r2SCAN predicts that LiBaVF6 (P-31c) (remark: another spin order may be lower) has a net moment per formula unit of 2.00 μB. r2SCAN gives Lu3Si5H (P-62m) a magnetic moment per formula unit of 0.00 μB. r²SCAN+rVV10 predicts that ScIrSe3 (Pna21) has a magnetic moment of 0.00 μB/formula unit. r²SCAN+U predicts that nickel metaborate (C2/c) has a magnetic moment per formula unit of 0.00 μB. HSE06 gives GdPd2Si (Pnma) a total spin moment of 7.15 μB per formula unit. PBE+D3(BJ) predicts that Re2Se3Te (P3m1) has a net magnetic moment of 0.43 μB per formula unit. r2SCAN gives CaPdZnSi2 (I-4m2) a total magnetic moment of 0.00 μB/formula unit. r2SCAN predicts that Li2Zn3O4 (P-4m2) has a net magnetic moment per formula unit of 0.00 μB. HSE06 gives MgZnO2 (R-3m) a net magnetic moment of 0.00 μB/formula unit. r2SCAN gives In2RuO5 (P-1) a magnetic moment of 0.00 μB per formula unit. r²SCAN+rVV10 gives CsBiS2 (R-3m) a net moment of 0.00 μB/formula unit. HSE06 gives TlTiSe2 (C2/c) (remark: another spin order may be lower) a total spin moment per formula unit of 1.0 μB.